Within r²SCAN with HSE06 band edges, the Ba vacancy in AlBaFO4Sr2 [I4/mcm] (at the defect's most favorable μ limit) is found to have a formation energy for EF in the middle of the band gap of -0.60 eV.
stannite-type CdCu2SnTe4 was studied in r²SCAN+rVV10, where its modulus of elasticity in shear equals 20.3 GPa, its elastic modulus equals 54.0 GPa, its Poisson ratio (ν) equals 0.33, its ρ_calc equals 6.07 g/cm3, its incompressibility K equals 51.7 GPa and its elastic anisotropy (universal index) equals 0.82. Experimentally, it has a density of 6.127 g/cm³ (stannite, 300 K, X-ray).
Ni4BiSb12 [Im-3] was studied in r2SCAN, where its η of the EFG at Sb equals 0.91, its Sb quadrupolar coupling constant CQ (absolute value) equals 147 MHz and its max. NQR freq. (Sb) equals 39.5 MHz.
CHf4N [Cmmm] was studied in r²SCAN+rVV10, where its cell volume per atom equals 15.7 Å3/atom.
Within r2SCAN, ordered BaGe0.5Si1.5 [Fmmm] is found to have a ⟨V_Bader⟩(Ba) of 27.9 Å^3, a ⟨V_Bader⟩(Ge) of 27.1 Å^3 and a ⟨V_Bader⟩(Si) of 25.0 Å^3.
Within r²SCAN, Reuss's bound at 300 K, Li4GeO4 (lithium orthogermanate) [Cmcm] is found to have a r2SCAN Reuss-averaged bulk modulus at 300 K of 82.8 GPa.
Within SevenNet-0 (machine-learned potential), Au2NiPd3Ta2 [C222] is found to have a ΔEf of -0.32 eV atom⁻¹.
Zr4RuZn3 [P4/mmm] was studied in r2SCAN, where its imaginary dielectric function ε2 (interband only) at 0.5 eV equals 49, its imaginary dielectric function ε2 (interband only) at 0.75 eV equals 37, its imaginary dielectric function ε2 (interband only) at 1 eV equals 37, its imaginary dielectric function ε2 (interband only) at 1.25 eV equals 30, its imaginary dielectric function ε2 (interband only) at 1.5 eV equals 29 and its imaginary dielectric function ε2 (interband only) at 2 eV equals 25.